{"formula": "tetragonal ordered Ge0.5Si0.5S2", "sg": "I-4", "xc": "r2SCAN meta-GGA", "E_g^dir (r2SCAN starting bands) [eV]": 3.01}
{"formula": "gamma-InSe", "sg": "R3m", "xc": "r2SCAN meta-GGA", "E_g^dir (r2SCAN starting bands) [eV]": 0.73, "observed": "smallest direct gap = 1.35 eV (rhombohedral)"}
{"formula": "Ge2SeBr2", "sg": "Cm", "xc": "r2SCAN meta-GGA", "E_g^dir (r2SCAN starting bands) [eV]": 1.37}